compound & symmetry & functional & remark & result \\
\hline
Ba$_{3}$SrMg$_{2}$P$_{3}$Cl$_{3}$ & Cm, #8 & SevenNet-0 (machine-learned potential) & - & unit cell volume 763.0 Å³; number of formula units Z 2 \\
Ba$_{2}$LaTaO$_{6}$ (barium lanthanum tantalum oxide) & R-3, #148 & LDA & - & unit cell volume (hexagonal axes, 30 atoms) 464.9 Å³ \\
TlAgMnSnI$_{6}$ & R3, #146 & HSE & - & unit cell volume (hexagonal axes, 30 atoms) 1160 Å³ \\
Mg$_{4}$ZnCd$_{2}$O$_{7}$ (magnesium zinc cadmium oxide) & Cm, #8 & GGA-PBE & - & unit cell volume (28 atoms) 307.1 Å³ \\
MgHfZn intermetallic & P4/nmm, #129 & GGA-PBEsol & - & unit cell volume (Z = 2) 112.8 Å³ \\
neptunium trichloride & P6$_{3}$/m, #176 & MACE-MPA-0 (machine-learned potential) & - & unit cell volume 207.2 Å³; number of atoms in the cell 8 \\
NiCu intermetallic & Pmma, #51 & MACE-MPA-0 (machine-learned potential) & - & unit cell volume (Z = 2) 45.70 Å³ \\
Cs$_{2}$SnP$_{2}$ (cesium tin phosphide) & Ibam, #72 & r²SCAN & - & unit cell volume 755.1 Å³; number of formula units Z 4 \\
Zn$_{8}$(SO)(O$_{2}$)$_{7}$ & R3, #146 & r2SCANh & - & unit cell volume (hexagonal axes) 722.2 Å³; number of formula units Z 3; volume per atom 10.03 Å³ \\
AgCr2BiF8 & I422 & GGA-PBEsol & - & unit cell volume 333.1 Å³; number of atoms in the cell 24 \\
potassium trichloride & R-3m, #166 & PET-OMAD-S (machine-learned potential) & - & unit cell volume (hexagonal axes, Z = 3) 456.9 Å³; volume per atom 38.07 Å³ \\
Zn$_{2}$AuSbO$_{6}$ & P2$_{1}$/c, #14 & r2SCAN+rVV10 & - & unit cell volume 264.6 Å³; number of atoms in the cell 20 \\
PtPd$_{2}$In$_{3}$ intermetallic & P4/mmm, #123 & HSEsol+SOC & - & unit cell volume (6 atoms) 102.0 Å³ \\
Hg$_{2}$Ti$_{3}$O$_{8}$ (mercury titanium oxide) & C2/c, #15 & r²SCAN & - & unit cell volume 662.0 Å³; number of formula units Z 4; volume per atom 12.73 Å³ \\
Ta$_{8}$Co$_{3}$NiAl$_{12}$ intermetallic & R-3m, #166 & PET-OMat-S (machine-learned potential) & - & unit cell volume (hexagonal axes) 1062 Å³; number of atoms in the cell 72; volume per atom 14.75 Å³ \\
LaTa$_{2}$Sn$_{2}$ intermetallic & I4/mmm, #139 & SevenNet-l3i5 (machine-learned potential) & - & unit cell volume (Z = 2) 240.8 Å³ \\
Cs$_{7}$AsTe$_{2}$ & Cm, #8 & r2SCAN+rVV10 & - & unit cell volume (Z = 8) 4095 Å³; volume per atom 51.19 Å³ \\
ilmenite-type ZnGeO3 & R-3 & rigid-ion Morse (force field) & - & unit cell volume (hexagonal axes, Z = 6) 291.8 Å³ \\
Ca3UO6 & P21/c & r²SCAN & - & unit cell volume (Z = 2) 282.4 Å³; volume per atom 14.12 Å³ \\
Ca$_{2}$MnO$_{3}$ (calcium manganese oxide) & P-3m1, #164 & r²SCAN & - & unit cell volume 76.26 Å³; number of atoms in the cell 6 \\
SbTaO$_{4}$ & Cmc2$_{1}$, #36 & SevenNet-l3i5 (machine-learned potential) & doubtful & unit cell volume (Z = 4) 340.9 Å³ \\
Al$_{2}$NP & P3m1, #156 & SevenNet-l3i5 (machine-learned potential) & - & unit cell volume 58.77 Å³; number of atoms in the cell 4 \\
ZrTi$_{2}$SnSe$_{8}$ (zirconium titanium tin selenide) & P2, #3 & rev-vdW-DF2 & - & unit cell volume (12 atoms) 285.4 Å³ \\
RbSnTe$_{2}$ (rubidium tin telluride) & I4/mcm, #140 & SevenNet-l3i5 (machine-learned potential) & - & unit cell volume (Z = 4) 604.6 Å³ \\